Calculated properties

crystal & theory & result \\
\hline
GaSb(110) on CuAlTe$_{2}$(110) & r2SCAN+rVV10 with HSE06 band edges & VBM of GaSb relative to CuAlTe$_{2}$ 0.758 eV; CBM of GaSb relative to CuAlTe$_{2}$ -0.738 eV \\
Pm-3m CsPbCl3(110) on I-42d CuInS2(110) & r2SCAN+rVV10 with HSE06 band edges & VBM of CsPbCl$_{3}$ relative to CuInS$_{2}$ -0.435 eV; CBM of CsPbCl$_{3}$ relative to CuInS$_{2}$ -0.0714 eV \\
Pnma Ca2SiO4(100) on R-3c AlF3(11-20) & r2SCAN+rVV10 with HSE06 band edges & VBM of Ca$_{2}$SiO$_{4}$ relative to AlF$_{3}$ 3.95 eV; CBM of Ca$_{2}$SiO$_{4}$ relative to AlF$_{3}$ -0.86 eV \\
InGaO$_{3}$(0001) on LuN(100), fit 2 & r2SCAN+rVV10 with HSE06 band edges & VBM of InGaO$_{3}$ relative to LuN -3.53 eV; CBM of InGaO$_{3}$ relative to LuN -1.29 eV \\
P-3m1 MgBe2N2(0001) on F-43m InSb(111)A & r2SCAN+rVV10 with HSE06 band edges & VBM of MgBe$_{2}$N$_{2}$ relative to InSb -2.11 eV; CBM of MgBe$_{2}$N$_{2}$ relative to InSb 3.23 eV \\
CuAlSe$_{2}$(101) on Si(100), fit 4 & r2SCAN+rVV10 with HSE06 band edges & VBM of CuAlSe$_{2}$ relative to Si -0.696 eV; CBM of CuAlSe$_{2}$ relative to Si 0.498 eV \\
CdBr$_{2}$(0001) on hexagonal BN(0001) & r2SCAN+rVV10 with HSE06 band edges & VBM of CdBr$_{2}$ relative to BN -1.05 eV; CBM of CdBr$_{2}$ relative to BN -2.68 eV \\
Cmcm La3TaO7(100) on Pm-3m SrTiO3(100), fit 2 & r2SCAN+rVV10 with HSE06 band edges & VBM of La$_{3}$TaO$_{7}$ relative to SrTiO$_{3}$ -0.0156 eV; CBM of La$_{3}$TaO$_{7}$ relative to SrTiO$_{3}$ 1.58 eV \\